Computed values

When KNaRhH5 (space group Amm2) is calculated with r2SCAN meta-GGA, the V/N is 13.2 Å³ per atom.
We ran r²SCAN+U on VHgRb₂Cl₆ (space group P3̄m1, no. 164) and found that its V/N is 28.5 Å³ per atom.
We ran r2SCAN meta-GGA on AlBPSb (space group P3m1, no. 156) (at a pressure of 9 GPa) and found that its V/N is 17.9 Å³ per atom.
When TlSe-type In₀.₅Ga₀.₅Se is calculated with r2SCAN meta-GGA, the V/N is 26.1 Å³ per atom.